r2SCAN predicts that CrB-type ZrPt has a ρ × λ (worst axis) of 23.2 ×10⁻¹⁶ Ω m².